{"formula": "Ba2NiAu", "sg": "Amm2", "xc": "r2SCAN", "enthalpy of formation [eV/atom]": -0.31}
{"formula": "Ta3Mn2", "sg": "P4/mmm", "xc": "r2SCAN", "enthalpy of formation [eV/atom]": -0.08}